First-principles data

Formula	Symmetry	Case	Theory	Mean-field TC from the disordered local moment (DLM) state [K]
BaMn4O12	Im-3m	transition: Curie	r2SCAN disordered spins	483